With r²SCAN, we obtain for HgNi2S3 (P-3m1) an energy above the convex hull of 0.0 meV/atom, a cohesive energy Ec of 3.51 eV/atom, a DOS at EF of 0.18 per eV per atom, a band-structure Sommerfeld coefficient γ_band of 2.52 mJ/(mol K²), a density ρ of 6.76 g/cm^3 and a spin-orbit-corrected formation energy per atom of -0.402 eV/atom.

Calculations on TiV2Ga (Ama2, no. 40) with r²SCAN yield an energy above the convex hull of 44 meV/atom, a cohesive energy Ec of 4.49 eV/atom, a DOS at EF of 0.79 per eV per atom, a band-structure Sommerfeld coefficient γ_band of 7.44 mJ/(mol K²) and a density ρ of 6.16 g/cm^3.

With r²SCAN, we obtain for La4TaN5 (I4, no. 79) an energy above the convex hull of 29 meV/atom, a cohesive energy Ec of 6.26 eV/atom, a DOS at EF of 0.32 per eV per atom, a band-structure Sommerfeld coefficient γ_band of 7.5 mJ/(mol K²), a density ρ of 7.96 g/cm^3 and a spin-orbit-corrected formation energy per atom of -1.494 eV/atom.

Calculations on CeRhC2 (P4_3, no. 78) with r²SCAN yield an energy above the convex hull of 0.0 meV/atom, a cohesive energy Ec of 6.58 eV/atom, a DOS at EF of 0.25 per eV per atom, a band-structure Sommerfeld coefficient γ_band of 2.40 mJ/(mol K²) and a density ρ of 7.54 g/cm^3.

With r²SCAN, we obtain for Y3MgIr3Zn2 (Amm2, no. 38) an energy above the convex hull of 13 meV/atom, a cohesive energy Ec of 4.99 eV/atom, a DOS at EF of 0.45 per eV per atom, a band-structure Sommerfeld coefficient γ_band of 9.54 mJ/(mol K²), a density ρ of 9.51 g/cm^3 and a spin-orbit-corrected formation energy per atom of -0.700 eV/atom.

Calculations on ordered Ba1.5Sr0.5Cu (C2/m, no. 12) with r²SCAN+rVV10 yield an energy above the convex hull of 24 meV/atom, a cohesive energy Ec of 2.82 eV/atom, a DOS at EF of 0.82 per eV per atom, a band-structure Sommerfeld coefficient γ_band of 5.79 mJ/(mol K²) and a density ρ of 4.06 g/cm^3.

With r²SCAN+U, we obtain for CsNpI6 (R-3m) an energy above the convex hull of 113 meV/atom, a DOS at EF of 0.43 per eV per atom, a band-structure Sommerfeld coefficient γ_band of 8.16 mJ/(mol K²), a density ρ of 4.81 g/cm^3 and a Fermi-level density of states g(EF) in the presence of SOC of 0.59 per eV per atom.

Calculations on HfPd6Cu5 (Cmmm, no. 65) with r²SCAN yield an energy above the convex hull of 30 meV/atom, a cohesive energy Ec of 4.55 eV/atom, a DOS at EF of 0.32 per eV per atom, a band-structure Sommerfeld coefficient γ_band of 9.1 mJ/(mol K²), a density ρ of 11.28 g/cm^3 and a spin-orbit-corrected formation energy per atom of -0.346 eV/atom.

Calculations on CuCrSnTe4 (Imma, no. 74) with r²SCAN+rVV10 yield an energy above the convex hull of 25 meV/atom, a cohesive energy Ec of 3.32 eV/atom, a DOS at EF of 0.22 per eV per atom, a band-structure Sommerfeld coefficient γ_band of 3.57 mJ/(mol K²), a density ρ of 6.46 g/cm^3 and a spin-orbit-corrected formation energy per atom of -0.267 eV/atom.

With r²SCAN, we obtain for CrFe2Ni6 (Fmmm) an energy above the convex hull of 96 meV/atom, a cohesive energy Ec of 4.55 eV/atom, a DOS at EF of 0.74 per eV per atom, a band-structure Sommerfeld coefficient γ_band of 15.66 mJ/(mol K²) and a density ρ of 8.63 g/cm^3.

Calculations on Mg2AuAs (Amm2, no. 38) with r²SCAN yield an energy above the convex hull of 141 meV/atom, a cohesive energy Ec of 2.96 eV/atom, a DOS at EF of 0.26 per eV per atom, a band-structure Sommerfeld coefficient γ_band of 2.44 mJ/(mol K²), a density ρ of 6.89 g/cm^3 and a spin-orbit-corrected formation energy per atom of -0.541 eV/atom.

Calculations on VPd2Pt (I4/mmm, no. 139) with r²SCAN yield an energy above the convex hull of 30 meV/atom, a cohesive energy Ec of 5.00 eV/atom, a DOS at EF of 0.73 per eV per atom, a band-structure Sommerfeld coefficient γ_band of 6.92 mJ/(mol K²), a density ρ of 13.07 g/cm^3 and a spin-orbit-corrected formation energy per atom of -0.354 eV/atom.

Calculations on MoRhP2 (P6_3/mmc, no. 194) with r²SCAN yield an energy above the convex hull of 70 meV/atom, a cohesive energy Ec of 5.14 eV/atom, a DOS at EF of 0.42 per eV per atom, a band-structure Sommerfeld coefficient γ_band of 3.96 mJ/(mol K²) and a density ρ of 7.49 g/cm^3.

Calculations on ZrSbSe (Immm, no. 71) with r²SCAN yield an energy above the convex hull of 31 meV/atom, a cohesive energy Ec of 4.66 eV/atom, a DOS at EF of 0.17 per eV per atom, a band-structure Sommerfeld coefficient γ_band of 1.23 mJ/(mol K²), a density ρ of 6.85 g/cm^3 and a spin-orbit-corrected formation energy per atom of -1.078 eV/atom.

Calculations on PtCuZn (P3m1) with r²SCAN yield an energy above the convex hull of 86 meV/atom, a cohesive energy Ec of 4.03 eV/atom, a DOS at EF of 0.24 per eV per atom, a band-structure Sommerfeld coefficient γ_band of 1.71 mJ/(mol K²), a density ρ of 13.38 g/cm^3 and a spin-orbit-corrected formation energy per atom of -0.329 eV/atom.

Calculations on CoAl6 (Cmcm, no. 63) with r²SCAN yield an energy above the convex hull of 59 meV/atom, a cohesive energy Ec of 3.92 eV/atom, a DOS at EF of 0.42 per eV per atom, a band-structure Sommerfeld coefficient γ_band of 7.00 mJ/(mol K²) and a density ρ of 3.57 g/cm^3.

With r²SCAN, we obtain for Mg3Ru2PtSn3 (P-62m, no. 189) an energy above the convex hull of 80 meV/atom, a cohesive energy Ec of 3.99 eV/atom, a DOS at EF of 0.42 per eV per atom, a band-structure Sommerfeld coefficient γ_band of 8.82 mJ/(mol K²), a density ρ of 8.60 g/cm^3 and a spin-orbit-corrected formation energy per atom of -0.298 eV/atom.

In experiments on Nb2GeC (P63/mmc), the density is 7.7 g/cm³ (theoretical density from lattice parameters). Calculations on Nb2GeC MAX phase (P6_3/mmc, no. 194) with r²SCAN yield an energy above the convex hull of 0.0 meV/atom, a cohesive energy Ec of 6.69 eV/atom, a DOS at EF of 0.33 per eV per atom, a band-structure Sommerfeld coefficient γ_band of 3.08 mJ/(mol K²) and a density ρ of 7.82 g/cm^3.

Calculations on CsTe2O6 (Fd-3m) with r²SCAN yield an energy above the convex hull of 9 meV/atom, a cohesive energy Ec of 3.75 eV/atom, a DOS at EF of 0.03 per eV per atom, a band-structure Sommerfeld coefficient γ_band of 0.72 mJ/(mol K²), a density ρ of 5.64 g/cm^3 and a spin-orbit-corrected formation energy per atom of -1.264 eV/atom.

With r²SCAN, we obtain for Cu2AlS3 (Imm2, no. 44) an energy above the convex hull of 4 meV/atom, a cohesive energy Ec of 4.12 eV/atom, a DOS at EF of 0.55 per eV per atom, a band-structure Sommerfeld coefficient γ_band of 7.80 mJ/(mol K²) and a density ρ of 3.83 g/cm^3.

With r²SCAN+rVV10, we obtain for Hg3Ga4I4 (C2/m, no. 12) an energy above the convex hull of 122 meV/atom, a cohesive energy Ec of 1.98 eV/atom, a DOS at EF of 0.03 per eV per atom, a band-structure Sommerfeld coefficient γ_band of 0.7 mJ/(mol K²), a density ρ of 6.37 g/cm^3 and a spin-orbit-corrected formation energy per atom of -0.130 eV/atom.

Calculations on NiMo3S4 (P-1, no. 2) with r²SCAN yield an energy above the convex hull of 45 meV/atom, a cohesive energy Ec of 4.87 eV/atom, a DOS at EF of 0.35 per eV per atom, a band-structure Sommerfeld coefficient γ_band of 6.64 mJ/(mol K²) and a density ρ of 5.88 g/cm^3.

With r²SCAN, we obtain for Sc5NpN6 (C2/m, no. 12) an energy above the convex hull of 32 meV/atom, a cohesive energy Ec of 6.48 eV/atom, a DOS at EF of 0.18 per eV per atom, a band-structure Sommerfeld coefficient γ_band of 5.0 mJ/(mol K²), a density ρ of 6.28 g/cm^3 and a spin-orbit-corrected formation energy per atom of -2.049 eV/atom.

Calculations on La2MgRu (Cmcm, no. 63) with r²SCAN+rVV10 yield an energy above the convex hull of 81 meV/atom, a cohesive energy Ec of 4.41 eV/atom, a DOS at EF of 0.72 per eV per atom, a band-structure Sommerfeld coefficient γ_band of 6.76 mJ/(mol K²) and a density ρ of 5.74 g/cm^3.